First-principles data

InPt2Mg (#139) / DFT-PBEsol / ρ × λ (directional average): 12.35 10⁻¹⁶ Ω m² / ρ0λ within the basal plane: 19.30 10⁻¹⁶ Ω m² / ρλ figure of merit for c-axis transport: 7.183 10⁻¹⁶ Ω m² / Voigt-Reuss-Hill Poisson ratio ν_VRH: 0.324 / longitudinal sound velocity vl (polycrystalline): 4.231 km/s / S-wave velocity of the polycrystalline material: 2.160 km/s